compound & symmetry & functional & remark & lattice thermal conductivity in the c direction at 300 K [W/(m·K)] \\
\hline
CuAu-ordered Al$_{0.5}$Ga$_{0.5}$N & #115 & DFT-PBEsol & doubtful & 105.0 \\